Simulation summary

At the r2SCAN meta-GGA level, a (100) slab of CdZnTe2 [I-42d, no. 122] shows a surface formation energy of 0.39 J/m².
At the r2SCAN meta-GGA level, SrLa3Zn4 [P4/mmm, no. 123] shows a ΘCW of 34 K.
According to r²SCAN + spin-orbit coupling, CB electrons in Bi3O5 [P-1, no. 2] has a maximum S²σ/τ at 300 K of 19 ×10¹⁰ W/(m K² s), a maximum S²σ/τ at 600 K of 32 ×10¹⁰ W/(m K² s) and a maximum S²σ/τ at 900 K of 38 ×10¹⁰ W/(m K² s).
At the r2SCAN meta-GGA level, Ca3Pd2P4 [C2/m, no. 12] shows a R(450 nm) of 39 %, a R(550 nm) of 34 %, a R(633 nm) of 34 % and a R(650 nm) of 35 %.